r²SCAN run on Sc2Pd5Zn in Pbam finished: energy above hull (E_hull) = 0.0 meV per atom, cohesive energy per atom = 4.65 eV atom⁻¹, DOS(EF) = 0.16 per eV per atom, bare electronic specific heat coefficient γ = 3.12 mJ/(mol K²), volumetric mass density = 9.19 g/cm³